First-principles data

According to r²SCAN, NiAu₂Sn₂ [#141] has a field gradient Vzz (Ni) of 1.15 ×10²¹ V/m², a field gradient's asymmetry (Ni) of 0.00, a quadrupole coupling size (Ni) of 4.50 MHz, a highest NQR line (Ni) of 2.25 MHz, a field gradient Vzz (Sn) of -19.7 ×10²¹ V/m² and a field gradient's asymmetry (Sn) of 0.24.
According to r²SCAN, HfVGe [P4/nmm] has a field gradient Vzz (Hf) of -8.82 ×10²¹ V/m², a field gradient's asymmetry (Hf) of 0.00, a quadrupole coupling size (Hf) of 718 MHz, a highest NQR line (Hf) of 154 MHz, a field gradient Vzz (V) of 0.44 ×10²¹ V/m² and a field gradient's asymmetry (V) of 0.00.
At the r²SCAN level, Pd₃S₂ [#155] shows a field gradient Vzz (S) of 1.46 ×10²¹ V/m², a field gradient's asymmetry (S) of 0.00, a quadrupole coupling size (S) of 2.45 MHz and a highest NQR line (S) of 1.22 MHz.
According to r²SCAN, CaAg2Sn2 [C2/m] has a field gradient Vzz (Sn) of 4.05 ×10²¹ V/m² and a field gradient's asymmetry (Sn) of 0.04.
At the r²SCAN+rVV10 level, Na4La3AcSe8 [R-3m] shows a field gradient Vzz (La) of 3.29 ×10²¹ V/m², a field gradient's asymmetry (La) of 0.27, a quadrupole coupling size (La) of 16.4 MHz, a highest NQR line (La) of 3.49 MHz, a field gradient Vzz (Ac) of 9.17 ×10²¹ V/m² and a field gradient's asymmetry (Ac) of 0.00.
At the r²SCAN level, La₆Co₃Ag [#11] shows a field gradient Vzz (Ag) of 2.19 ×10²¹ V/m² and a field gradient's asymmetry (Ag) of 0.69.
At the r²SCAN+rVV10 level, KTa₂Cl₁₁ [#2] shows a field gradient Vzz (K) of -0.55 ×10²¹ V/m², a field gradient's asymmetry (K) of 0.54, a quadrupole coupling size (K) of 0.808 MHz and a highest NQR line (K) of 0.423 MHz.
According to r²SCAN+U, CaAgCu₂Cl₆ [#2] has a field gradient Vzz (Ag) of -4.37 ×10²¹ V/m², a field gradient's asymmetry (Ag) of 0.57, a field gradient Vzz (Ca) of 0.74 ×10²¹ V/m², a field gradient's asymmetry (Ca) of 0.31, a quadrupole coupling size (Ca) of 0.725 MHz and a highest NQR line (Ca) of 0.154 MHz.